DFT results

At the r2SCAN+rVV10 level, LiMn2Br2Cl4 (P1) shows a formation energy with respect to competing phases of 8 meV per atom. According to DFT (PBE), cubic LaAu2Cd (Fm-3m, #225) has an enthalpy of formation of -0.67 eV atom⁻¹. At the r2SCAN+rVV10 level, triclinic BaSi3P2S4 (P1, #1) shows a ρ of 3.09 g/cm³, a formation energy with respect to competing phases of 82 meV per atom and an atomization energy per atom of 4.50 eV atom⁻¹. According to PBEsol, harmonic, tetragonal Ta2N3 (P-4m2, #115) has a softest optical mode frequency at q = 0 in GGA-PBEsol (negative if unstable) of 129 cm⁻¹, a highest zone-centre vibrational frequency in PBEsol neglecting LO–TO splitting of 786 cm⁻¹, a minimum phonon wavenumber over wave vectors that double the unit cell (DFT-PBEsol, negative when imaginary) of 80 cm⁻¹, a PBEsol frequency of the most unstable phonon mode (negative, or 0 if no mode is unstable) of 0 cm⁻¹, a highest phonon frequency calculated with PBEsol of 809 cm⁻¹ and an average phonon frequency (PBEsol) of 418 cm⁻¹. At the PET-OMAD-S (machine-learned potential) level, CuPt-type In0.5Ga0.5As (remark: without LO-TO splitting) shows a maximum zone-center phonon frequency (no LO-TO splitting) of 240 cm⁻¹. At the HSE06 hybrid DFT level, monoclinic LaICl3 (P2_1/m, #11) shows a calculated VBM–CBM gap of 2.10 eV. At the PW91 level, γ-TiAl (P4/mmm) shows a density of electronic states g(E) within roughly 0.2 eV on either side of the Fermi level of 0.901 states/eV per atom and a mean Fermi velocity ⟨vF⟩ of 3.713 10⁵ m/s. According to r2SCAN meta-GGA, cubic MgPd2Si (Fm-3m, #225) has a spectral width of the hyperbolic region of 0.00 eV, a C* (CIE L*C*h) of 40, a perceptual lightness L* of 68, a redness (a*) of 29, a b* of 27 and a plasma energy (minimum over polarisation directions) of 7.50 eV. At the r2SCAN+rVV10 level, KBaGe6 (P-6m2) (wavelength: 633, thickness: 10) shows a b* of -3, a C* (CIE L*C*h) of 5, an α_sol (flat surface) of 49 %, a visible light transmittance of a film 10 nm thick of 54 %, a spectral width of the hyperbolic region of 1.04 eV and a reflectivity difference ΔR between polarisations at λ = 633 nm of 51 points. According to DFT (PBEsol), δ′-NbN (P63/mmc) (+1% biaxial strain in the (0001) plane) has a product of resistivity and electron mean free path in the ab plane of 22.81 10⁻¹⁶ Ω m², a product of resistivity and electron mean free path along the c direction of 15.18 10⁻¹⁶ Ω m², an energy relative to the unstrained structure of 4.741 meV per atom and an average in-plane stress (tensile positive) of 7.146 GPa. At the DFT (PBEsol) level, tetragonal GaBAs2 (P-4m2, #115) (biaxially strained by -2% in the (001) plane) shows a lowest ω_opt(Γ) (< 0 if imaginary) of 102.3 cm⁻¹. According to r2SCAN0, orthorhombic ordered Sn0.25Si0.75 (Fmm2, #42) (biaxially strained by +1% in the (001) plane) has a calculated VBM–CBM gap of 1.30 eV. At the DFT (PBE) level, a 2D sheet of WSSe (two monolayers stacked with a 180° twist, selenium over hollow sites) (remark: doubtful) shows an electron affinity of 4.61 eV. At the PBE0 level, SrMgHf2O6 (R3) shows an enthalpy of formation of -3.32 eV atom⁻¹. At the HSE06 hybrid DFT level, trigonal NaLiZrF6 (P-31m, #162) shows a calculated direct gap Eg^dir of 9.20 eV. At the r2SCAN+rVV10 level, cubic RbCl3 (Pa-3, #205) shows a ρ of 2.55 g/cm³, a formation energy with respect to competing phases of 24 meV per atom and an atomization energy per atom of 2.47 eV atom⁻¹.